DFT results

According to r2SCAN+rVV10, La4BiSb2P (P2/m) has an orbital-resolved DOS at EF for P 3p (eV⁻¹ per P atom) of 0.035.

According to r2SCAN, Al2Fe15Y2 (R-3m) has a resistivity–mean free path product along the worst axis of 18.5 ×10⁻¹⁶ Ω m² and a degree of transport spin polarisation of 67 %.